Task: estimate the r2SCAN+rVV10 result for rhombohedral Y8Ge3AsTe3 in #166.
Answer: mean Bader charge (Y) 1.61 e, mean Bader charge (Ge) -2.20 e, mean Bader charge (As) -1.89 e and mean Bader charge (Te) -1.48 e